Cs4SrCd3F12 (Im-3m) by r²SCAN shifted to the HSE06 gap → photon energy at which the direct absorption coefficient reaches 10 μm⁻¹ 7.61 eV, direct absorption coefficient at 589 nm 0.00 per μm, ideal solar cell efficiency η (thickness L = 0.5 μm, direct absorption) 0.0 %
mixed-valence perovskite CsAuBr3 by r²SCAN+rVV10 shifted to the HSE06 gap → photon energy at which the direct absorption coefficient reaches 10 μm⁻¹ 0.85 eV, ideal solar cell efficiency η (thickness L = 0.5 μm, direct absorption) 23.4 %
Fr2LiAcBr6 (Fm-3m) by r²SCAN+rVV10 shifted to the HSE06 gap → photon energy at which the direct absorption coefficient reaches 10 μm⁻¹ 6.02 eV, direct absorption coefficient at 589 nm 0.00 per μm, ideal solar cell efficiency η (thickness L = 0.5 μm, direct absorption) 0.0 %
RbAg2CeCl8 (P-1) by r²SCAN+rVV10 shifted to the HSE06 gap → photon energy at which the direct absorption coefficient reaches 10 μm⁻¹ 0.44 eV, direct absorption coefficient at 589 nm 10 per μm, ideal solar cell efficiency η (thickness L = 0.5 μm, direct absorption) 10.6 %
Cs2NaInF6 (Fm-3m) by r²SCAN shifted to the HSE06 gap → photon energy at which the direct absorption coefficient reaches 10 μm⁻¹ 8.35 eV, direct absorption coefficient at 589 nm 0.00 per μm, ideal solar cell efficiency η (thickness L = 0.5 μm, direct absorption) 0.0 %
vacancy-ordered double perovskite Cs2TeCl6 (Fm-3m) by r²SCAN+rVV10 shifted to the HSE06 gap → photon energy at which the direct absorption coefficient reaches 10 μm⁻¹ 3.59 eV, direct absorption coefficient at 589 nm 0.00 per μm, ideal solar cell efficiency η (thickness L = 0.5 μm, direct absorption) 1.1 %
Cs2LiBiCl6 (Fm-3m) by r²SCAN+rVV10 shifted to the HSE06 gap → photon energy at which the direct absorption coefficient reaches 10 μm⁻¹ 4.94 eV, direct absorption coefficient at 589 nm 0.00 per μm, ideal solar cell efficiency η (thickness L = 0.5 μm, direct absorption) 0.0 %
CsAgPdCl6 (P312) by r²SCAN+rVV10 shifted to the HSE06 gap → photon energy at which the direct absorption coefficient reaches 10 μm⁻¹ 1.85 eV, ideal solar cell efficiency η (thickness L = 0.5 μm, direct absorption) 14.9 %
Ba4CePu3O12 (Im-3m) by r²SCAN shifted to the HSE06 gap → photon energy at which the direct absorption coefficient reaches 10 μm⁻¹ 3.74 eV, direct absorption coefficient at 589 nm 0.00 per μm, ideal solar cell efficiency η (thickness L = 0.5 μm, direct absorption) 0.6 %
ZnNpF6 (Fm-3m) by r²SCAN shifted to the HSE06 gap → photon energy at which the direct absorption coefficient reaches 10 μm⁻¹ 6.89 eV, direct absorption coefficient at 589 nm 0.00 per μm, ideal solar cell efficiency η (thickness L = 0.5 μm, direct absorption) 0.0 %
SrSn3Cl8 (Pm-3m) by r²SCAN+rVV10 shifted to the HSE06 gap → photon energy at which the direct absorption coefficient reaches 10 μm⁻¹ 4.50 eV, direct absorption coefficient at 589 nm 0.00 per μm, ideal solar cell efficiency η (thickness L = 0.5 μm, direct absorption) 0.0 %
Cs6VCl8 (Fm-3m) by r²SCAN+U+rVV10 shifted to the HSE06 gap → photon energy at which the direct absorption coefficient reaches 10 μm⁻¹ 6.70 eV, direct absorption coefficient at 589 nm 0.00 per μm, ideal solar cell efficiency η (thickness L = 0.5 μm, direct absorption) 0.1 %